{"formula": "ScVO4(101)/Na2Se(110) heterojunction", "xc": "r2SCAN+rVV10 with HSE06 band edges", "VBO (ScVO4 relative to Na2Se) [eV]": -2.25, "CBO (ScVO4 relative to Na2Se) [eV]": -1.06}
{"formula": "rhombohedral K2Na2Ta3WO12", "sg": "R3m, rhombohedral", "xc": "r2SCAN", "bulk elastic modulus [GPa]": 205}
{"formula": "Mg8Rh2Ir", "sg": "C2/m", "xc": "r2SCAN", "bulk elastic modulus [GPa]": 78}
{"formula": "monoclinic C4H4N6O2", "sg": "P21/c, monoclinic", "xc": "r2SCAN+rVV10", "N 2p electron count per atom (filled states)": 3.4, "VBM-referenced center of mass of the occupied N 2p partial DOS [eV]": -5.04}